According to r²SCAN, cubic Mg₁₆TiAl₁₂ [I-43m] has a unit-cell volume (58 atoms) of 1123 Å³.
According to PET-OMat-S (machine-learned potential), orthorhombic Ga₂AlN₃ [C222₁] has a unit cell volume of 272.9 Å³ and a number of formula units Z of 4.
According to r²SCAN, tetragonal La₄Sn₂Sb [I-42d] has a cell volume (Z = 4) of 943.0 Å³ and a volume per atom of 33.68 Å³.
At the GGA-PBEsol level, orthorhombic ReFe [Pmma] shows a volume of the unit cell (Z = 2) of 48.75 Å³.
At the GAM level, orthorhombic IrGaS [Pmn2₁] shows a unit cell volume of 103.7 Å³ and a number of formula units Z of 2.
At the r²SCAN level, orthorhombic Zr₆Si [Cmme] shows a cell volume (28 atoms) of 610.1 Å³.
According to GGA-PBEsol, hexagonal In₂BiSb₃ [P-6m2] has a unit cell volume (Z = 1) of 165.8 Å³.
At the PET-OMat-S (machine-learned potential) level, tetragonal NiS (nickel monosulfide) [P4₂/mmc] shows a conventional cell volume (Z = 2) of 63.34 Å³.
According to r²SCANh, Ti4Sn14IrSbO40 [P-1] has a volume of the unit cell of 693.6 Å³, a number of atoms in the cell of 60 and a volume per atom of 11.56 Å³.
At the BEEF-vdW level, tetragonal Zr₅TaIr₂ [P-4m2] shows a unit cell volume of 155.9 Å³ and a number of formula units Z of 1.
According to r²SCAN+rVV10, monoclinic HoI₂Br [C2/m] has a cell volume (16 atoms) of 638.6 Å³ and a volume per atom of 39.91 Å³.
According to HSE, tetragonal LiBaScP₂ [I-4m2] has a volume of the conventional unit cell (Z = 2) of 234.9 Å³ and a volume per atom of 23.49 Å³.
At the GGA-PBEsol level, monoclinic RuSbS [P2₁/c] shows a cell volume (Z = 4) of 216.6 Å³ and a volume per atom of 18.05 Å³.
At the GGA-PBEsol level, monoclinic Cd₃ZnS₃Se [Cm] shows a cell volume V of 384.8 Å³ and a number of formula units Z of 2.
According to r²SCAN, cubic Fr₄NaHg₃F₁₂ [Im-3m] has a volume of the conventional unit cell (40 atoms) of 772.4 Å³.
According to HSE, tetragonal TiNbRuAl₅ [P4/mmm] has a unit cell volume of 122.0 Å³, a number of formula units Z of 1 and a volume per atom of 15.26 Å³.
At the r²SCAN+U+rVV10 level, monoclinic Ti₃SnO₈ [P2] shows a unit cell volume of 127.2 Å³, a number of formula units Z of 1 and a volume per atom of 10.60 Å³.
At the r²SCAN level, monoclinic Ti₈Zn₃Pt [C2/m] shows a unit cell volume (24 atoms) of 384.5 Å³.
According to r²SCAN+rVV10, Zr2N2ICl [C2/m] has a volume of the conventional unit cell (24 atoms) of 463.9 Å³ and a volume per atom of 19.33 Å³.
At the r²SCAN+U level, monoclinic Cu₂NiTiO₄ [C2/c] shows a unit-cell volume of 358.1 Å³, a number of formula units Z of 4 and a volume per atom of 11.19 Å³.
At the rVV10 level, monoclinic CdGe₂Br₆ [C2/m] shows a cell volume V (Z = 2) of 538.5 Å³ and a volume per atom of 29.92 Å³.
According to r²SCAN, tetragonal CuAu₂TaS₄ [P-42m] has a volume of the unit cell of 193.2 Å³ and a number of formula units Z of 1.
At the GGA-PBEsol level, monoclinic HfZrTiNi₄As₃P [Pm] shows a volume of the conventional unit cell (11 atoms) of 162.8 Å³ and a volume per atom of 14.80 Å³.
At the AM05 level, monoclinic HgZn₃Te₂S₂ [Cm] shows a cell volume of 401.5 Å³ and a number of formula units Z of 2.